* tetragonal UAu2Si2 (I4/mmm, tetragonal): MACE-MPA-0 (machine-learned potential) cell volume V (10 atoms) 185.7 Å³
* tetragonal SrPtAuSn2 (P4/nmm, tetragonal): DFT-r2SCAN cell volume V 240.0 Å³, number of atoms in the cell 10
* rhombohedral La2Cu2SO3 (R-3m, rhombohedral): MACE-MPA-0 (machine-learned potential) cell volume V (hexagonal axes) 1031 Å³, number of atoms in the cell 48
* rhombohedral In2Al5As4Sb3 (R3m, rhombohedral): DFT (LDA) cell volume V (hexagonal axes) 1105 Å³, number of formula units Z 3
* MgEr2Ni2 (P4/mbm): DFT-PBE cell volume V (10 atoms) 195.9 Å³
* Rb2CoF4 (I4/mmm): DFT-r2SCAN cell volume V 232.4 Å³, number of formula units Z 2
* trigonal CsFe3(SeO3)2F6 (P-3m1, trigonal): r2SCAN+U cell volume V (Z = 1) 275.8 Å³
* trigonal Nb2SiSSe (P3m1, trigonal): r2SCAN+D3(BJ) cell volume V (5 atoms) 97.55 Å³
* NbO(PO4) (Imm2): DFT-r2SCAN cell volume V (14 atoms) 168.3 Å³
* trigonal YAlN2 (P3m1, trigonal): PET-OMat-S+D3(BJ) (machine-learned potential) cell volume V 168.9 Å³, number of formula units Z 3
* tetragonal Sr5P2O2 (P4/nmm, tetragonal): DFT-r2SCAN cell volume V 447.1 Å³, number of formula units Z 2, volume per atom 24.84 Å³
* triclinic SrCuZn(PO4)2 (P-1, triclinic): DFT-r2SCAN cell volume V (26 atoms) 303.2 Å³
* triclinic SeAtBr (P1, triclinic): r2SCAN+rVV10 cell volume V (6 atoms) 232.0 Å³
* α-Ge: r2SCAN0 cell volume V (8 atoms) 179.3 Å³
* anti-ReO3-type Na3N: DFT-r2SCAN cell volume V 104.4 Å³, number of atoms in the cell 4
* tetragonal Cu5GaAl2 (I4/mmm, tetragonal): DFT-r2SCAN cell volume V (16 atoms) 200.0 Å³
* AgGaTe2 (P-4m2): vdW-DF3-opt2 cell volume V 123.7 Å³, number of formula units Z 1
* trigonal MgPt2O6 (P-31m, trigonal): DFT-r2SCAN cell volume V 98.91 Å³, number of formula units Z 1, volume per atom 10.99 Å³
* rhombohedral YGaN2 (R-3m, rhombohedral): DFT (LDA) cell volume V (hexagonal axes) 138.0 Å³, number of atoms in the cell 12
* wurtz-stannite Li2CdGeS4: DFT-HSE06 cell volume V (Z = 2) 341.4 Å³
* rhombohedral CoSc2O (R-3m, rhombohedral): DFT-HSE06 cell volume V (hexagonal axes, 12 atoms) 162.1 Å³
* cubic Sr2ScAuO6 (Fm-3m, cubic): DFT-r2SCAN cell volume V 521.8 Å³, number of formula units Z 4, volume per atom 13.04 Å³
* chalcopyrite CaGeN2: DFT-PBE cell volume V (16 atoms) 216.8 Å³
* trigonal NaCaLaF6 (P3, trigonal): DFT-r2SCAN cell volume V 119.4 Å³, number of atoms in the cell 9, volume per atom 13.26 Å³
* trigonal Sc2GaN3 (P-3m1, trigonal): DFT-PBEsol cell volume V (Z = 1) 63.34 Å³
* triclinic NaTbP2S6 (P-1, triclinic): r2SCAN+rVV10 cell volume V 441.2 Å³, number of formula units Z 2
* triclinic Ba4VN4 (P-1, triclinic): DFT-r2SCAN cell volume V (18 atoms) 410.9 Å³
* trigonal CdZn5Te6 (P3m1, trigonal): DFT-PBE cell volume V (12 atoms) 367.1 Å³
* Ag4Au2In (Cm): DFT-r2SCAN cell volume V (14 atoms) 251.1 Å³
* tetragonal Mg2PbZn2Te5 (I-4m2, tetragonal): PET-MAD-S 1.6 (machine-learned potential) cell volume V 678.6 Å³, number of atoms in the cell 20
* hexagonal Ta2Nb2ZrMoN6 (P-6, hexagonal): DFT-PBE cell volume V (12 atoms) 141.3 Å³, volume per atom 11.78 Å³
* LaYO3 (P3m1): BLYP cell volume V (5 atoms) 79.08 Å³